Computed values

HSE06 gives GaAlCl4 [Pnma] a computed least direct gap of 5.24 eV.
HSE06 gives PdCl2 [P42/nmc] a computed least direct gap of 1.87 eV.
HSE06 predicts that RbLaCdTe3 [Cmcm] has a computed least direct gap of 2.40 eV.
HSE06 predicts that SbOBr [Pnma] has a computed least direct gap of 3.54 eV.
HSE06 predicts that SrTa2O3(BO3)2 [R32] has a computed least direct gap of 5.55 eV.
PBE0 gives LiMgF3 [R3c] a computed least direct gap of 10.79 eV, a density of 2.93 g/cm³ and an energy above competing phases of 10 meV/atom.
HSE06 gives NaAu3Te2 [P-3m1] a computed least direct gap of 1.80 eV and a density of 7.52 g/cm³.
HSE06 predicts that RhVO4 [P-421m] has a computed least direct gap of 1.44 eV.